Computed values

[PET-OMAD, quasi-harmonic to first order, at constant pressure, on a structure that the potential relaxed and DFT didn't] SrCu2 (P6/mmm): Cp at 300 K (MLIP) = 74.4 J/(mol K)
[a learned potential, harmonic, at constant volume, on a structure that the potential relaxed and DFT didn't] Ba2PbTiO6 (P1): harmonic heat capacity at 298 K by a learned potential = 207 J/(mol K)